{"compound": "K2ZnSnTe4", "space_group": "I-42m", "method": "the study of doping limits (r2SCAN, against HSE06's band edges)", "n-type dopability limit below the conduction-band minimum (CBM) [eV]": 0.071}
{"compound": "SnAuCsS3", "space_group": "P4/mcc", "method": "the study of doping limits (r2SCAN+rVV10, against HSE06's band edges)", "n-type dopability limit below the conduction-band minimum (CBM) [eV]": 0.90}